Computed values

Fr2Rb2Ag4Te3Se in Cm | HSE06 | calculated band gap: 0.99 eV
monoclinic Sr7Ir4O15 in P2_1 | HSE06 | calculated least direct gap: 1.42 eV | calculated band gap with spin-orbit coupling: 1.31 eV | calculated least direct gap with spin-orbit coupling: 1.31 eV
rhombohedral CaIn4SnS8 in R3m | HSE06 | calculated band gap with spin-orbit coupling: 0.00 eV
Sc4GeTe4 in C2/m | Boltzmann equation in r2SCAN+rVV10 (remark: without scattering by electrons) | ratio of the best direction's lattice thermal conductivity to the worst's at 300 K by the Boltzmann equation in r2SCAN: 1.59 | lattice thermal conductivity in its worst direction at 300 K by the Boltzmann equation in r2SCAN: 4.41 W/(m K) | mean lattice thermal conductivity in r2SCAN with dispersion forces at 300 K: 5.27 W/(m K)
triclinic Rb7DyFe6O2(PO4)8 in P-1 | HSE06 (remark: 4f moments left out) | sizes of the largest moments within atomic spheres (Fe): 4.03 μB | sizes of the largest moments within atomic spheres (O): 0.10 μB
orthorhombic Mn3Zn5 in Cmmm | the RPA on formation and cohesion (on r2SCAN's orbitals) | cohesive energy by the RPA: 1.67 eV per atom
tetragonal ScRuGa5 in P4/mmm | r²SCAN | volume: 16.9 Å³ per atom
monoclinic MgIn2Sn6 in C2/m, Sn-119 Moessbauer spectrometry | r²SCAN | mean isomer shift against CaSnO3 or SnO2: 2.13 mm/s
orthorhombic ordered Zr0.25Ti0.75 in Pmm2 | r²SCAN | electrons per atom (filled shells, Zr 4d): 3.3 | band centre from the Fermi level (filled shells, Zr 4d): -1.72 eV | electrons per atom (filled shells, Ti 3d): 2.9 | band centre from the Fermi level (filled shells, Ti 3d): -1.33 eV
orthorhombic TiNi2Cu2 in Immm | r²SCAN | permittivity at 633 nm (ε1): 3.4 | permittivity at 633 nm (ε2): 25
monoclinic ZnPdGaO4 in C2/m | r²SCAN | rms displacement at 298 K (Zn, a): 0.072 Å | rms displacement at 298 K (Zn, b): 0.081 Å | rms displacement at 298 K (Zn, c): 0.078 Å | rms displacement at 298 K (Pd, a): 0.058 Å | rms displacement at 298 K (Pd, b): 0.060 Å | rms displacement at 298 K (Pd, c): 0.064 Å
orthorhombic RaMg2SeS2 in Immm | LDA | hole mass (harmonic mean over directions): 0.402 m_e